Calculated properties

With DFT (r2SCAN), we obtain for Hf on Y's site next to N on O's site in cubic Y2O3 (Ia-3) a transition level above valence band (+3/+1) of 0.56 eV, a transition level above valence band (+1/0) of 1.34 eV and a transition level above valence band (0/-1) of 4.65 eV. Calculations on C14H10N2O5Zn (P2/c, No. 13) with r²SCAN+rVV10 yield a hole density of states mass of 18 m_e, an effective density of valence states at 300 K of 2e+21 per cm³ and a distance to the next valence band of 0.00 eV. Calculations on the 193Ir Mössbauer spectrum of La2IrSi (Amm2, No. 38) with DFT (r2SCAN) yield an isomer shift against Ir metal (Ir) of 1.53 mm/s. Calculations on Sc3PdGe3 (C2/m, No. 12) with DFT (r2SCAN) yield a nearest neighbours (Ge–Ge) of 2.45 Å, a nearest neighbours (Pd–Ge) of 2.45 Å and a nearest neighbours (Sc–Ge) of 2.78 Å. Calculations on a random mixed crystal of V0.75Mo0.25P4 (C2/c, No. 15) with DFT (r2SCAN) yield a mean nearest neighbour distances (V–P) of 2.44 Å and a mean nearest neighbour distances (Mo–P) of 2.44 Å. With DD-r²SCANH with spin-orbit coupling, we obtain for Mg2SiSe4 (I-4, No. 82) an excess of the least direct gap over the band gap by DD-r2SCANH of 0.03 eV. Calculations on Mg4NiPd2 (R-3m, No. 166) with DFT (r2SCAN) yield an electrons per atom (filled shells, Ni 3d) of 9.1, a band centre from the Fermi level (filled shells, Ni 3d) of -1.22 eV, an electrons per atom (filled shells, Pd 4d) of 9.7 and a band centre from the Fermi level (filled shells, Pd 4d) of -3.32 eV. With r²SCAN+rVV10, we obtain for C8H5ClN4 (P-1, No. 2) (pressurized to 3 GPa) a volume of 9.2 Å³/atom. With DFT (PBEsol), we obtain for ordered CuGa0.5Al0.5 (C2/m, No. 12) (remark: without LO-TO splitting) a highest zone-center phonon frequency of 300 cm-1. With DFT (r2SCAN), we obtain for La3Ni7Ga4 (C2/m, No. 12) an interband ε2 (0.5 eV) of 82, an interband ε2 (0.75 eV) of 55, an interband ε2 (1 eV) of 38, an interband ε2 (1.25 eV) of 31, an interband ε2 (1.5 eV) of 28 and an interband ε2 (2 eV) of 20. With hybrid DFT (HSE06), we obtain for a Mg dopant on an In site (Mg_In) in ordered In0.5Al0.5N (Pna2_1, No. 33) (remark: further charges may be stable) a transition level above valence band (0/-1) of 0.50 eV and a transition level below conduction band (0/-1) of 2.27 eV. Calculations on NaTaBr6 (R-3, No. 148) with r²SCAN+rVV10 yield a hole mass (in the ab plane) of 3.9 m_e and a hole mass (along c) of 1.4 m_e. With DFT (r2SCAN), we obtain for Zr3CoCu2 (Cmmm, No. 65) (remark: metallic, and in good metals electrons carry most of the heat) a bulk over shear modulus of 2.69, a longitudinal sound speed of 5.01 km/s, a transverse sound speed of 2.49 km/s, a mean sound speed of 2.80 km/s, a Debye temperature of 323 K and a minimum lattice thermal conductivity of 0.84 W/(m K). With DFT (r2SCAN), we obtain for CuB4O7 (Cmcm) a vibrational free energy (50 K) of 123 meV/atom, a vibrational free energy (100 K) of 122 meV/atom, a vibrational free energy (200 K) of 120 meV/atom, a vibrational free energy (298 K) of 113 meV/atom, a vibrational free energy (600 K) of 68 meV/atom and a vibrational free energy (1000 K) of -39 meV/atom. With r²SCAN+rVV10 shifted to the HSE06 gap, we obtain for C2H12N6O8S2Zn (I-42d, No. 122) a refractive index at 589 nm (across c) of 1.57 and a refractive index at 589 nm (along c) of 1.56. With r²SCAN with HSE06 band edges, we obtain for a native S interstitial (S_i) in Sr2ZnS3 (Pnma, No. 62) an emission width at 300 K (hole capture at charge -2) of 0.52 eV. Calculations on sanguite (KCuCl3) with DFT (r2SCAN) yield a bulk over shear modulus of 1.78, a longitudinal sound speed of 3.28 km/s, a transverse sound speed of 1.86 km/s, a mean sound speed of 2.07 km/s, a Debye temperature of 213 K and a minimum lattice thermal conductivity of 0.47 W/(m K). Calculations on the Ru(10-11)–InSe monolayer interface with r²SCAN+rVV10 (remark: the sheet didn't stay whole) yield a unrelaxed work of separation of 3.608 J/m², a spacing of 1.837 Å, a work function of the contact of 5.084 eV and a change of vacuum level on adding the sheet of 0.048 eV. Calculations on Sc3PtIn2 (P4/mmm, No. 123) with DFT (r2SCAN) yield a formation energy of -0.81 eV/atom. Calculations on antisite Ge on the Ca sublattice (Ge_Ca) in titanite-type CaGe2O5 (C2/c, No. 15) with r²SCAN with HSE06 band edges (remark: further charges may be stable) yield a zero phonon line (electron capture at charge +2) of 2.70 eV, a relaxation energy (electron capture at charge +2) of 1.76 eV, a mean phonon energy (electron capture at charge +2) of 38 meV, a lower bound on the Huang Rhys factor (electron capture at charge +2) of 46.6, a classical barrier to nonradiative capture (electron capture at charge +2) of 0.12 eV and an emission peak if radiative (electron capture at charge +2) of 0.94 eV. With DFT (r2SCAN), we obtain for Nb3S4 (P6_3/m, No. 176) a zero point swelling of 0.45 % of volume, a volume at 300 K of 19.67 Å³/atom, a density at 300 K of 4.91 g/cm³, a static bulk modulus of 90 GPa, a bulk modulus at 0 K of 88 GPa and a bulk modulus at 300 K of 86 GPa. With DFT (r2SCAN), we obtain for Sr2Bi2Se5 (P-3m1, No. 164) a net magnetic moment of 0.00 μB/atom. With DFT (r2SCAN), we obtain for K5HF4 (C2/m, No. 12) an energy above hull of 3 meV/atom, a cohesive energy of 3.41 eV/atom and a density of 2.34 g/cm³. Calculations on Hf5IrZn4 (P4/mmm, No. 123) with DFT (r2SCAN) yield a unscreened plasma energy of free electrons of 2.82 eV, a least unscreened plasma energy over polarisations of 1.81 eV, a lowest plasmon of 16.05 eV, a sunlight absorbed by an opaque piece of 44 %, a daylight through a 10 nm film of 19 % and a width of hyperbolic range of 0.00 eV.